DFT results

We ran WC on LuCoH6 (R-3m) and found that its mean electron effective mass is 0.64 electron masses. When MgNbPd4 (C2/m) is calculated with r2SCAN, the colour CIELAB (L*) is 80, the colour CIELAB (a*) is 1, the colour CIELAB (b*) is -2 and the colour CIELAB (C*) is 3. When Li$_3$Pm$_2$DyS$_6$ (No. 12) is calculated with r2SCAN, the nearest neighbours (Li–S) is 2.70 Å, the nearest neighbours (Dy–S) is 2.74 Å and the nearest neighbours (Pm–S) is 2.81 Å. We ran r2SCAN on La$_8$ScIn$_2$ (No. 71) and found that its quadrupole coupling size (In) is 87.6 MHz and its highest NQR line (In) is 14.6 MHz. We ran r²SCAN+rVV10 on Cu$_2$ScTe$_3$ (No. 12) and found that its mean Bader basin volume (Cu) is 15.2 Å³, its mean Bader basin volume (Sc) is 11.4 Å³ and its mean Bader basin volume (Te) is 35.3 Å³. When a chemically disordered alloy of MgTiCrO$_4$ (No. 1) is calculated with r²SCAN+U, the mixing energy is 9.2 meV/atom, the interaction parameter is 0.128 eV per shared site, the net spin moment is 0.00 μB/atom, the density is 4.13 g/cm³ and the volume above Vegard's law is -0.1 %. When Hf$_2$Ni$_3$Al$_5$ (No. 36) is calculated with r2SCAN, the plasma frequency is 3.26 eV, the rms Fermi velocity is 4.04 ×10⁵ m/s, the resistivity times mean free path is 19.6 ×10⁻¹⁶ Ω m², the lowest plasma frequency is 1.52 eV, the highest plasma frequency is 4.81 eV and the resistivity times mean free path along best axis is 9.49 ×10⁻¹⁶ Ω m². When Ti$_3$Se (No. 167) is calculated with HSE06, the formation energy is -0.3 eV per atom. When IrAlCu$_2$ (No. 99) is calculated with vdW-DF3-opt1, the volume is 13 Å³ per atom. We ran r2SCAN on Sc$_5$Rh$_4$Pt (No. 123) and found that its nearest neighbours (Sc–Rh) is 2.78 Å and its nearest neighbours (Sc–Pt) is 2.81 Å. We ran r2SCAN on Hf3ZrC2Se2 (P3m1) and found that its colour CIELAB (L*) is 73, its colour CIELAB (a*) is 3, its colour CIELAB (b*) is 11 and its colour CIELAB (C*) is 11. We ran r2SCAN on Mg$_8$Pd$_2$Au (No. 71) and found that its colour CIELAB (L*) is 84, its colour CIELAB (a*) is 2, its colour CIELAB (b*) is -3 and its colour CIELAB (C*) is 3. When a (110)-oriented surface of Fe$_7$Ni (No. 229) is calculated with RPBE, the adsorption energy of H by RPBE is -0.55 eV, the adsorption energy of OH by RPBE is -0.59 eV and the adsorption energy of H less that of OH by RPBE is 0.04 eV. When Mg vacancy in MgBeSi2P4 (I-4) is calculated with HSE06 (remark: further charges may be stable), the transition level above valence band (+4/+3) is 0.30 eV, the transition level below conduction band (+4/+3) is 1.68 eV, the transition level above valence band (+3/+2) is 0.34 eV, the transition level below conduction band (+3/+2) is 1.64 eV, the transition level above valence band (+2/0) is 0.73 eV and the transition level below conduction band (+2/0) is 1.25 eV. We ran HSE06 on a pair made of a H interstitial defect and a Ga dopant on a Hf site in hafnium zirconate (HfZrO$_4$) (No. 7) (ordered mixed crystal) and found that its binding energy (positive if they attract) (Ga_Hf(0) + H_i(+1) → Ga_Hf–H_i(+1)) is 0.28 eV, its binding energy (positive if they attract) (Ga_Hf(-1) + H_i(+1) → Ga_Hf–H_i(0)) is 0.59 eV and its binding energy (positive if they attract) (Ga_Hf(-1) + H_i(-1) → Ga_Hf–H_i(-2)) is -0.01 eV. We ran r²SCAN+rVV10 on rhenium trioxyfluoride (ReO$_3$F) (No. 13) and found that its electron density of states mass is 4.4 m_e, its effective density of conduction states at 300 K is 2.3e+20 per cm³, its distance to the next conduction band is 0.00 eV, its hole mass is 13 m_e, its hole density of states mass is 16 m_e and its effective density of valence states at 300 K is 1.6e+21 per cm³. We ran r2SCAN on Sr$_3$Pd$_4$Zn$_4$ (No. 71) and found that its formation energy is -0.6 eV per atom. When Hf$_6$CuTeSe (No. 174) is calculated with LDA (remark: doubtful: it includes the strain energy of another functional's geometry), the formation energy is -0.5 eV per atom. When K$_2$AgNbS$_4$ (No. 70) is calculated with r²SCAN+rVV10, the mean electron effective mass is 1.90 electron masses. When amorphous zinc tin germanium oxide (Sn/(Zn+Sn+Ge) = 0.33, Ge/(Zn+Sn+Ge) = 0.28) is calculated with r²SCAN with HSE06's shift (remark: a learned potential made the glass), the refractive index at 633 nm is 1.958. When Ni5GaP (P4/mmm) (+1.6% biaxial strain in the (100) plane) is calculated with HSE06, the density of states within about 0.2 eV of the Fermi level is 0.102 states/eV per atom, the energy relative to the unstrained cell is 5.111 meV/atom and the mean in-plane stress, positive in tension is 4.206 GPa. When Zr$_4$SiC$_3$ (No. 63) is calculated with r2SCAN, the bulk modulus is 192 GPa. We ran r2SCAN on HfRuCu4 (F-43m) and found that its calculated band gap is 0.0 eV. We ran r²SCAN+U on FeV$_2$O$_6$ (No. 12) and found that its electron mass (along b) is 2.6 m_e and its electron mass (along a) is 8.3 m_e.